{"formula": "rhombohedral RbTmO2(10-14)/monoclinic Cu2GeS3(010)", "xc": "r2SCAN+rVV10", "work of separation [J/m²]": 0.83, "shortest distance across [Å]": 1.78, "interface dipole [eV]": -2.41}
{"formula": "cubic Ta(110)/hexagonal BN(0001)", "xc": "r2SCAN+rVV10", "remark": "this method failed a lab check: work of separation", "work of separation [J/m²]": 0.472}
{"formula": "monoclinic HfSe3(001)/rhombohedral La2GeI2(0001)", "xc": "r2SCAN+rVV10", "work of separation [J/m²]": 0.24, "shortest distance across [Å]": 3.91, "interface dipole [eV]": 0.02}
{"formula": "TiO2(112) (I41/amd)/orthorhombic Ag2O3(010), coincidence cell 2", "xc": "r2SCAN+rVV10", "work of separation [J/m²]": 1.25, "shortest distance across [Å]": 1.91, "interface dipole [eV]": 0.628}
{"formula": "cubic Yb(111)/W(111) (Im-3m), coincidence cell 3", "xc": "r2SCAN+rVV10", "work of separation [J/m²]": 2.99, "shortest distance across [Å]": 2.74, "contact potential [eV]": -1.50}
{"formula": "CoAl(110) on top of Zr-terminated SrZrO3(101)", "xc": "r2SCAN+rVV10", "remark": "this method failed a lab check: a work of adhesion's change between two substrates", "work of separation [J/m²]": 1.68, "work of adhesion (at most twice the metal's surface energy) [J/m²]": 1.68, "contact angle [degrees]": 112}
{"formula": "Cmcm ScGe(001) on Imma BaAg2(011)", "xc": "r2SCAN+rVV10", "work of separation [J/m²]": 1.08, "shortest distance across [Å]": 2.54, "contact potential [eV]": 1.31}
{"formula": "MgAl2Se4 homobilayer", "xc": "r2SCAN+rVV10", "remark": "this method failed a lab check: work of separation", "work of separation [J/m²]": 0.235}
{"formula": "Pnma CaTiO3(001) on Fm-3m CaF2(110)", "xc": "r2SCAN+rVV10", "work of separation [J/m²]": 1.03, "shortest distance across [Å]": 2.26, "interface dipole [eV]": 0.703}
{"formula": "Fm-3m Pt(100) on P21/c HfO2(10-1)", "xc": "r2SCAN+rVV10", "remark": "this method failed a lab check: work of separation", "work of separation [J/m²]": 1.62}
{"formula": "Pd(111) on Sr-ended SrSnO3(010) (orthorhombic perovskite structure)", "xc": "r2SCAN+rVV10", "remark": "this method failed a lab check: a work of adhesion's change between two substrates", "work of separation [J/m²]": 1.07, "work of adhesion (at most twice the metal's surface energy) [J/m²]": 1.07, "contact angle [degrees]": 116}
{"formula": "P-4m2 AlGaAs2(100) [zincblende (110)] on Fm-3m CeO2(110)", "xc": "r2SCAN+rVV10", "work of separation [J/m²]": 1.94, "shortest distance across [Å]": 1.77, "interface dipole [eV]": 1.76}
{"formula": "rhombohedral In6WO12(0001)/cubic K2Te(111)", "xc": "r2SCAN+rVV10", "work of separation [J/m²]": 0.53, "shortest distance across [Å]": 2.65, "interface dipole [eV]": 1.85}
{"formula": "cubic BP(110)/cubic ZrOS(110)", "xc": "r2SCAN+rVV10", "work of separation [J/m²]": 1.22, "shortest distance across [Å]": 1.54, "interface dipole [eV]": 1.17}
{"formula": "tetragonal In(110)/monoclinic BiO2(11-1)", "xc": "r2SCAN+rVV10", "remark": "this method failed a lab check: work of separation", "work of separation [J/m²]": 2.60}
{"formula": "tetragonal ZrO2(101)/cubic BP(111)B, coincidence cell 2", "xc": "r2SCAN+rVV10", "work of separation [J/m²]": 1.41, "shortest distance across [Å]": 1.62, "interface dipole [eV]": -1.96}
{"formula": "cubic TbZn(110)/cubic La2Hf2O7(110)", "xc": "r2SCAN+rVV10", "remark": "this method failed a lab check: work of separation", "work of separation [J/m²]": 1.00}
{"formula": "trigonal CaI2(0001)/tetragonal CuBS2(101)", "xc": "r2SCAN+rVV10", "work of separation [J/m²]": 0.247, "shortest distance across [Å]": 2.83, "interface dipole [eV]": -0.556}
{"formula": "TiSi2(010) (Cmcm)/tetragonal Zr3GeO8(001)", "xc": "r2SCAN+rVV10", "remark": "this method failed a lab check: work of separation", "work of separation [J/m²]": 2.41}
{"formula": "cubic SrMnO3(100)/cubic Mg2Si(111)", "xc": "r2SCAN+rVV10", "work of separation [J/m²]": 3.27, "shortest distance across [Å]": 1.68}
{"formula": "cubic Ir2P(100)/cubic RbCaF3(100)", "xc": "r2SCAN+rVV10", "remark": "this method failed a lab check: work of separation", "work of separation [J/m²]": 0.822}
{"formula": "tetragonal Ag4SiO4(110)/orthorhombic Ag2SiO3(010)", "xc": "r2SCAN+rVV10", "work of separation [J/m²]": 1.22, "shortest distance across [Å]": 2.15, "interface dipole [eV]": -1.21}
{"formula": "P3121 Se(10-10) on P63/mmc BaAgSb(10-12)", "xc": "r2SCAN+rVV10", "work of separation [J/m²]": 0.846, "shortest distance across [Å]": 2.57, "interface dipole [eV]": 0.560}
{"formula": "cubic CdF2(110)/monoclinic LaTaO4(100)", "xc": "r2SCAN+rVV10", "work of separation [J/m²]": 1.89, "shortest distance across [Å]": 2.21, "interface dipole [eV]": 0.0480}
{"formula": "Co(0001) on top of LiYF4(101)", "xc": "r2SCAN+rVV10", "remark": "this method failed a lab check: a work of adhesion's change between two substrates", "work of separation [J/m²]": 0.51, "work of adhesion (at most twice the metal's surface energy) [J/m²]": 0.51, "contact angle [degrees]": 143}
{"formula": "Ir(001) on top of MoN(10−10)", "xc": "r2SCAN+rVV10", "remark": "this method failed its lab check", "work of separation [J/m²]": 3.97, "work of adhesion (at most twice the metal's surface energy) [J/m²]": 3.97, "contact angle [degrees]": 83}
{"formula": "Bi(0001) on top of MoN-terminated MoN(11−20)", "xc": "r2SCAN+rVV10", "work of separation [J/m²]": 1.18, "spacing [Å]": 2.44}
{"formula": "cubic GaN(110)/orthorhombic KNbO3(010)", "xc": "r2SCAN+rVV10", "work of separation [J/m²]": 1.10, "shortest distance across [Å]": 1.92, "interface dipole [eV]": 1.21}
{"formula": "W(110) on top of N-terminated Ta2N(0001)", "xc": "r2SCAN+rVV10", "work of separation [J/m²]": 4.11, "work of adhesion (at most twice the metal's surface energy) [J/m²]": 4.11, "contact angle [degrees]": 87, "spacing [Å]": 1.36}
{"formula": "hexagonal Hf5Al3N(0001)/tetragonal MnPt(110)", "xc": "r2SCAN+rVV10", "work of separation [J/m²]": 4.21, "shortest distance across [Å]": 2.46, "contact potential [eV]": -0.0281}
{"formula": "cubic TmAu(100)/cubic HfN(100)", "xc": "r2SCAN+rVV10", "work of separation [J/m²]": 2.18, "shortest distance across [Å]": 2.52, "contact potential [eV]": 1.30}
{"formula": "trigonal PtSe2(0001)/cubic TiW(100) [bcc (100)]", "xc": "r2SCAN+rVV10", "work of separation [J/m²]": 2.76, "shortest distance across [Å]": 2.44, "contact potential [eV]": 1.11}